First-principles data

Crystal, Space group, Theory, Result
Sr6Ag2S, P21/c, r2SCAN, energy above hull (E_hull) 59 meV/atom; energy of cohesion 2.78 eV per atom; D(E_F) 0.72 per eV per atom; unenhanced Sommerfeld coefficient γ 15.30 mJ/(mol K²); ρ_calc 3.66 g/cm^3
WTiS3Te, P3m1, PBEsol+DMFT, linear specific heat coefficient γ 7.284 mJ/(mol K²)
MgZn2Rh3O8, R-3m, r2SCAN, energy above hull (E_hull) 0.0 meV/atom; energy of cohesion 4.58 eV per atom; D(E_F) 0.13 per eV per atom; unenhanced Sommerfeld coefficient γ 4.3 mJ/(mol K²); ρ_calc 6.47 g/cm^3
MoBO3, R-3c, "r2SCAN, quasi-harmonic to first order, at constant pressure, with the electrons' part, if any", r2SCAN isobaric heat capacity at 300 K 78.0 J/(mol K)
Y4AlTe, Pnma, r2SCAN, energy above hull (E_hull) 79 meV/atom; energy of cohesion 4.37 eV per atom; D(E_F) 0.70 per eV per atom; unenhanced Sommerfeld coefficient γ 9.84 mJ/(mol K²); ρ_calc 4.83 g/cm^3; E_form (SOC) -0.639 eV per atom
CoRhAs2, P-3m1, PBEsol+DMFT, linear specific heat coefficient γ 7.280 mJ/(mol K²)
Na3YTi2Te6, C2/m, r2SCAN+rVV10, energy above hull (E_hull) 27 meV/atom; energy of cohesion 3.87 eV per atom; D(E_F) 0.10 per eV per atom; unenhanced Sommerfeld coefficient γ 2.9 mJ/(mol K²); ρ_calc 4.98 g/cm^3; E_form (SOC) -1.144 eV per atom
La3Zn4Al2, C2/m, r2SCAN, energy above hull (E_hull) 32 meV/atom; energy of cohesion 3.19 eV per atom; D(E_F) 0.56 per eV per atom; unenhanced Sommerfeld coefficient γ 11.79 mJ/(mol K²); ρ_calc 5.73 g/cm^3
Hf2Nb2Pd, I4/mmm, r2SCAN, energy above hull (E_hull) 0.0 meV/atom; energy of cohesion 6.26 eV per atom; D(E_F) 0.81 per eV per atom; unenhanced Sommerfeld coefficient γ 9.60 mJ/(mol K²); ρ_calc 11.56 g/cm^3; E_form (SOC) -0.326 eV per atom
AuSn2 alloyed with Pt at 2 of 8 Au positions and Bi at 3 of 16 Sn positions, -, r2SCAN, relative volume of formation -0.05 %; Δ_fH -0.2154 eV/atom; energy relative to competing phases 0.0277 eV/atom
FeNi12As3, P4/mmm, r2SCAN, energy above hull (E_hull) 59 meV/atom; energy of cohesion 4.44 eV per atom; D(E_F) 0.82 per eV per atom; unenhanced Sommerfeld coefficient γ 31.0 mJ/(mol K²); ρ_calc 9.15 g/cm^3
Sc2CoGa, P4/mmm, PBEsol+DMFT, linear specific heat coefficient γ 10.536 mJ/(mol K²)
Ca6Se5S, C2/m, r2SCAN+rVV10, vibrational entropy S_vib at T = 50 K 32 J/(mol K); vibrational entropy S_vib at T = 100 K 126 J/(mol K); vibrational entropy S_vib at T = 200 K 288 J/(mol K); vibrational entropy S_vib at T = 298 K 398 J/(mol K); vibrational entropy S_vib at T = 600 K 601 J/(mol K); vibrational entropy S_vib at T = 1000 K 754 J/(mol K)
Sc6AgC3, P21/m, r2SCAN, energy above hull (E_hull) 34 meV/atom; energy of cohesion 5.50 eV per atom; D(E_F) 0.63 per eV per atom; unenhanced Sommerfeld coefficient γ 14.9 mJ/(mol K²); ρ_calc 4.04 g/cm^3
SrCaP2, P-62m, r2SCAN+rVV10, heat capacity at constant volume (50 K) 22.0 J/(mol K); heat capacity at constant volume (100 K) 56.8 J/(mol K); heat capacity at constant volume (200 K) 84.0 J/(mol K); heat capacity at constant volume (298 K) 92.0 J/(mol K); heat capacity at constant volume (600 K) 97.6 J/(mol K); heat capacity at constant volume (1000 K) 99.2 J/(mol K)
Pd5Ga2Sn, I4/mcm, r2SCAN, energy above hull (E_hull) 44 meV/atom; energy of cohesion 4.25 eV per atom; D(E_F) 0.34 per eV per atom; unenhanced Sommerfeld coefficient γ 6.40 mJ/(mol K²); ρ_calc 10.52 g/cm^3; E_form (SOC) -0.561 eV per atom